First-principles data

- CaAg2(CO3)2 (#148): HSE06 theoretical E_gap 3.31 eV
- Hf5Te (C2/m): HSE06 theoretical E_gap 0.00 eV
- Li2MgGeS4 (#82): PBEsol theoretical E_gap 2.82 eV
- LaCuSi (#109): r²SCAN theoretical E_gap 0.00 eV